First-principles data

Within r2SCAN+rVV10, francisite-type BiCu3O2(SeO3)2I is found to have a Bi RMS displacement per axis at 298 K of 0.087 Å, a Cu RMS displacement per axis at 298 K of 0.101 Å, a Se RMS displacement per axis at 298 K of 0.093 Å, an I RMS displacement per axis at 298 K of 0.118 Å and an O RMS displacement per axis at 298 K of 0.116 Å.
BaSe2O5 in P21/c was studied in r2SCAN, where its Ba RMS displacement per axis at 298 K equals 0.105 Å, its Se RMS displacement per axis at 298 K equals 0.102 Å and its O RMS displacement per axis at 298 K equals 0.131 Å.
trigonal AgAsTeO6 in #163 was studied in r2SCAN, where its Ag RMS displacement per axis at 298 K equals 0.124 Å, its As RMS displacement per axis at 298 K equals 0.078 Å, its Te RMS displacement per axis at 298 K equals 0.077 Å and its O RMS displacement per axis at 298 K equals 0.093 Å.
Within r2SCAN+rVV10, monoclinic Ca3P2 in #12 is found to have a Ca RMS displacement per axis at 298 K of 0.109 Å and a P RMS displacement per axis at 298 K of 0.105 Å.
Within r2SCAN, monoclinic BaMoO3(SeO3) in #14 is found to have a Ba RMS displacement per axis at 298 K of 0.106 Å, a Mo RMS displacement per axis at 298 K of 0.085 Å, a Se RMS displacement per axis at 298 K of 0.088 Å and an O RMS displacement per axis at 298 K of 0.116 Å.
RbMgAuSe2 in Cmme was studied in r2SCAN+rVV10, where its Rb RMS displacement per axis at 298 K equals 0.179 Å, its Mg RMS displacement per axis at 298 K equals 0.153 Å, its Au RMS displacement per axis at 298 K equals 0.161 Å and its Se RMS displacement per axis at 298 K equals 0.145 Å.
rhombohedral AlSiP in #160 was studied in r2SCAN, where its Al RMS displacement per axis at 298 K equals 0.084 Å, its Si RMS displacement per axis at 298 K equals 0.079 Å and its P RMS displacement per axis at 298 K equals 0.079 Å.
CaSnO2S in P4mm was studied in r2SCAN, where its Ca RMS displacement per axis at 298 K equals 0.083 Å, its Sn RMS displacement per axis at 298 K equals 0.066 Å, its O RMS displacement per axis at 298 K equals 0.082 Å and its S RMS displacement per axis at 298 K equals 0.093 Å.
Within r2SCAN, Ag6GeO4(SeO4) in I41/amd is found to have an Ag RMS displacement per axis at 298 K of 0.119 Å, a Ge RMS displacement per axis at 298 K of 0.089 Å, a Se RMS displacement per axis at 298 K of 0.091 Å and an O RMS displacement per axis at 298 K of 0.123 Å.
Within r2SCAN+U, monoclinic Ni2V2O7 in #14 is found to have a Ni RMS displacement per axis at 298 K of 0.070 Å, a V RMS displacement per axis at 298 K of 0.065 Å and an O RMS displacement per axis at 298 K of 0.085 Å.
orthorhombic Tl2SrO4 in #62 was studied in r2SCAN, where its Tl RMS displacement per axis at 298 K equals 0.077 Å, its Sr RMS displacement per axis at 298 K equals 0.084 Å and its O RMS displacement per axis at 298 K equals 0.093 Å.
Within r2SCAN, orthorhombic Ba3Ti2O7 in #42 is found to have a Ba RMS displacement per axis at 298 K of 0.076 Å, a Ti RMS displacement per axis at 298 K of 0.067 Å and an O RMS displacement per axis at 298 K of 0.083 Å.
bixbyite La2O3 was studied in r2SCAN, where its La RMS displacement per axis at 298 K equals 0.070 Å and its O RMS displacement per axis at 298 K equals 0.088 Å.
double perovskite Ba2YOsO6 was studied in r2SCAN, where its Ba RMS displacement per axis at 298 K equals 0.084 Å, its Y RMS displacement per axis at 298 K equals 0.058 Å, its Os RMS displacement per axis at 298 K equals 0.049 Å and its O RMS displacement per axis at 298 K equals 0.093 Å.
tetragonal Mg2FeF6 in #136 was studied in r2SCAN+U, where its Mg RMS displacement per axis at 298 K equals 0.079 Å, its Fe RMS displacement per axis at 298 K equals 0.078 Å and its F RMS displacement per axis at 298 K equals 0.098 Å.